Simulation summary

Q: What does r2SCAN+rVV10 give for trigonal HfInSbS5 (P3m1)?
A: The unit cell volume is 194.9 Å³ and the number of atoms in the cell is 8.

Task: estimate the HSE result for TaTi3Mo4 (Pmm2).
Answer: conventional cell volume (8 atoms) 130.3 Å³